compound & space group & functional & C_abs/V of a small sphere in water (400–700 nm) [μm²/μm³] & C_abs/V of a small sphere in water (700–1350 nm) [μm²/μm³] \\
\hline
La2Ag2Au3 & Cmcm & r²SCAN & 26 & 5.4 \\